Rh₁₇La₇P₁₂ (C2/m) | DFT (r2SCAN) | Bader partial charge averaged over La sites: 1.59 e | Bader partial charge averaged over Rh sites: -0.32 e | Bader partial charge averaged over P sites: -0.48 e